Computed values

Formula	Space group	Method	Remark	Result
AlRuVO$_5$	P2/c	r2SCAN+U	-	unit cell volume 319.0 Å³; number of atoms in the cell 32
Li$_8$Tc$_6$O$_{25}$	P1	DFT-r2SCAN	-	unit cell volume 484.0 Å³; number of formula units Z 1
Hf$_2$SnS$_4$Se$_2$	P$\bar{3}$m1	SCAN+rVV10	-	unit cell volume 212.6 Å³; number of atoms in the cell 9
SrHfZn3	R-3m	r2SCAN+rVV10	-	unit cell volume (hexagonal axes) 684.0 Å³; number of atoms in the cell 30
HfTa$_2$	I4/mmm	DFT-r2SCAN	-	unit cell volume (Z = 2) 116.8 Å³
Hg$_3$BeSeTe$_3$	Pmm2	DFT-r2SCAN	-	unit cell volume 242.9 Å³; number of atoms in the cell 8
HfW2NbO8	P2/m	DFT-r2SCAN	-	unit cell volume (12 atoms) 140.4 Å³
AuCuSn2	P-3m1	PET-OMat-S (machine-learned potential)	-	unit cell volume 86.45 Å³; number of formula units Z 1
YbSn3	Pm-3m	DFT-r2SCAN	-	unit cell volume (4 atoms) 102.7 Å³
Ba2ZrTiO6	P4mm	rigid-ion Morse (force field)	doubtful	unit cell volume (10 atoms) 137.7 Å³
Hf$_2$TiO$_6$	P$\bar{3}$m1	PET-OMat-S (machine-learned potential)	-	unit cell volume (9 atoms) 93.70 Å³; volume per atom 10.41 Å³
MnPtGe	F$\bar{4}$3m	DFT-r2SCAN	-	unit cell volume (Z = 4) 209.5 Å³
L11 CuNi	-	DFT-r2SCAN	-	unit cell volume (hexagonal axes, Z = 3) 65.14 Å³; volume per atom 10.86 Å³
CuAlSSe	I2$_1$2$_1$2$_1$	optB88-vdW	-	unit cell volume 326.3 Å³; number of formula units Z 4
L12 Ni$_3$Fe	-	EAM (force field)	-	unit cell volume (4 atoms) 44.40 Å³
Y$_2$C$_2$As	C2/m	DFT-r2SCAN	-	unit cell volume (Z = 2) 182.5 Å³
GeSi$_3$	P3m1	DFT-r2SCAN	-	unit cell volume 82.71 Å³; number of formula units Z 1; volume per atom 20.68 Å³
NiAs-type AlAs	P6$_3$/mmc	DFT-PBE	-	unit cell volume 74.39 Å³; number of atoms in the cell 4
VPd$_2$Au	P4/mmm	vdW-DF-C09	-	unit cell volume (Z = 1) 59.07 Å³; volume per atom 14.77 Å³
LiTl$_2$TiCl$_6$	C2/m	r2SCAN+U+rVV10	-	unit cell volume (20 atoms) 486.6 Å³
Sc$_2$Ti$_2$BiSb	I4mm	r2SCAN-L	-	unit cell volume (Z = 2) 258.3 Å³
Ga$_3$PAs$_2$	Cm	GFN1-xTB (tight binding)	-	unit cell volume 562.6 Å³; number of formula units Z 4
TiAl$_3$O$_6$	R3	DFT-PBEsol	-	unit cell volume (hexagonal axes, Z = 3) 272.0 Å³
InGaPSb	P3m1	DFT (LDA)	-	unit cell volume (4 atoms) 105.1 Å³